Simulation summary

At the r2SCAN+rVV10 level, the (100) surface of Ga2SnGeS6 (space group Fdd2) shows a surface energy per unit area of 0.49 J/m².
At the r2SCAN+U level, CrF<sub>6</sub>K<sub>2</sub>Na(111) surface (space group Fm-3m, No. 225) shows a surface energy per unit area of 0.55 J/m².
According to r2SCAN+rVV10, CaSb<sub>2</sub>Zn<sub>2</sub>(10-12) surface (space group P-3m1, No. 164) has a surface energy per unit area of 0.62 J/m².
At the DFT-r2SCAN level, MgO<sub>3</sub>Sn<sub>2</sub>(101) surface (space group Pnma, No. 62) (terminated by Sn (out of SnO), with O (out of Sn<sub>2</sub>O), Sn, O, Mg, O, 2 Sn (out of Sn<sub>2</sub>O), O (out of SnO) and O beneath) shows a surface energy per unit area of 0.51 J/m².
According to DFT-PBEsol, RuSi<sub>24</sub>Ta<sub>11</sub>(21-1) surface (space group C2, No. 5) has a surface energy per unit area of 2.16 J/m².
According to DFT-r2SCAN, As<sub>2</sub>CaRu<sub>2</sub>(101) surface (space group I4/mmm, No. 139) (terminated by a half-occupied layer of Ca, with Ru beneath) has a surface energy per unit area of 1.60 J/m².
According to r2SCAN+rVV10, KTe<sub>4</sub>Y(112) surface (space group P4/nbm, No. 125) (remark: may be polar) has a surface energy per unit area of 0.50 J/m².
At the DFT-PBEsol level, the (10-10) surface of Hf3BeB5 (space group P-62m) shows a surface energy per unit area of 3.79 J/m².
According to r2SCAN+U+rVV10, Mn(H<sub>2</sub>PO<sub>4</sub>)<sub>2</sub>·2H<sub>2</sub>O(011) surface (space group P2<sub>1</sub>/c, No. 14) (terminated by a half-occupied layer of H<sub>4</sub>O<sub>2</sub>, with O, PO, H, HO, O, a half-occupied layer of H<sub>4</sub>O<sub>2</sub> and H beneath) has a surface energy per unit area of 0.54 J/m².
At the DFT-r2SCAN level, scheelite-type scandium vanadate(101) surface (space group I4<sub>1</sub>/a, No. 88) (O-terminated, with O, V and O beneath) shows a surface energy per unit area of 1.08 J/m².
According to DFT-r2SCAN, AsIn<sub>2</sub>Te(102) surface (space group P4/mmm, No. 123) (remark: perhaps lowered by a distortion) has a surface energy per unit area of 0.30 J/m².
According to DFT-r2SCAN, Al<sub>2</sub>As<sub>2</sub>CaO<sub>7</sub>(10-11) surface (space group R32, No. 155) (terminated by a half-occupied layer of Ca, with O beneath) has a surface energy per unit area of 0.96 J/m².
According to DFT-PBEsol, Co<sub>3</sub>Ni<sub>4</sub>Pt<sub>2</sub>(110) surface (space group C2/m, No. 12) (9.7 Å thick film) has a surface energy per unit area of 2.72 J/m².
According to DFT-r2SCAN, Al<sub>5</sub>Fe<sub>2</sub>Ti(001) surface (space group I4/mmm, No. 139) has a surface energy per unit area of 1.93 J/m².
According to DFT-r2SCAN, CLa<sub>3</sub>S<sub>2</sub>(001) surface (space group Fddd, No. 70) (terminated by a half-occupied layer of La<sub>2</sub>S<sub>2</sub>, with S, C, 2 La, 2 La, C, S and La<sub>2</sub>S<sub>2</sub> beneath) has a surface energy per unit area of 1.10 J/m².
According to r2SCAN+SOC, AgAuPtZn(110) surface (space group P4mm, No. 99) (6.1 Å thick film) (remark: doubtful: it includes the strain energy of another functional's geometry) has a surface energy per unit area of 1.35 J/m².
At the DFT-r2SCAN level, lanthanum disulfide(010) surface (space group Pnma, No. 62) shows a surface energy per unit area of 0.60 J/m².
According to DFT-r2SCAN, MnP-type iron monophosphide(010) surface (space group Pnma, No. 62) has a surface energy per unit area of 1.94 J/m².
At the DFT (LDA) level, the (100) surface of Mg2YGa4 (space group C2/c) (8.1 Å film) (remark: doubtful: it includes the strain energy of another functional's geometry) shows a surface energy per unit area of 1.06 J/m².
According to DFT-r2SCAN, the (001) surface of ZnAs2 (space group P43212) (9.7 Å film) has a surface energy per unit area of 0.44 J/m².
At the DFT-r2SCAN level, the (11-20) surface of Zr5Al3C (space group P63/mcm) shows a surface energy per unit area of 1.85 J/m².
According to r2SCAN+rVV10, germanium ditelluride(10-11) surface (space group P6<sub>3</sub>mc, No. 186) (remark: perhaps lowered by a distortion) has a surface energy per unit area of 0.27 J/m².
At the DFT-r2SCAN level, Ga<sub>10</sub>La<sub>2</sub>Zn(001) surface (space group I4/mmm, No. 139) (terminated by a half-occupied layer of Zn, with 2 Ga beneath) shows a surface energy per unit area of 1.06 J/m².
At the r2SCAN+rVV10 level, AlCuNiTi(110) surface (space group F-43m, No. 216) (10.4 Å thick film) (remark: doubtful: it includes the strain energy of another functional's geometry) shows a surface energy per unit area of 2.27 J/m².